Computed values

GdAg2 (I4/mmm) by r2SCAN+rVV10 -> unit-cell volume (Z = 2) 128.0 Å³
BeCoAlO₄ (P4₁22, no. 91) by r²SCAN -> cell volume (28 atoms) 226.0 Å³
Ti2S (P63/mmc) by GGA-PBEsol -> volume of the conventional unit cell (Z = 2) 93.14 Å³, volume per atom 15.52 Å³
C₅H₆N₄S (P2₁, no. 4) by HSE06+D3 -> conventional cell volume (Z = 4) 684.7 Å³
Sr₃Be₃SbAs₂H₃ (R3, no. 146) by r²SCAN -> cell volume (hexagonal axes, Z = 3) 622.6 Å³
SnZrO₃ (Amm2, no. 38) by AM05 -> unit-cell volume (10 atoms) 143.9 Å³
CsRbK2Sr4Bi4 (I4mm) by PET-OMat-S (machine-learned potential) -> unit cell volume 1170 Å³, number of atoms in the cell 24
GaAlN₂ (P3m1, no. 156) by PET-OMAD-S (machine-learned potential) -> cell volume 43.72 Å³, number of formula units Z 1, volume per atom 10.93 Å³
Ni₂PbO₄ (Fd3̄m, no. 227) by SevenNet-l3i5 (machine-learned potential) -> volume of the conventional unit cell (56 atoms) 686.6 Å³
CsCuS (Pnma, no. 62) by GGA-PBE -> cell volume 442.0 Å³, number of formula units Z 4
CSi₃ (P3m1, no. 156) by Tersoff (force field) -> conventional cell volume (4 atoms) 57.82 Å³
LaYSc₂O₆ (P4/mmm, no. 123) by GGA-PBEsol -> unit-cell volume (Z = 1) 128.2 Å³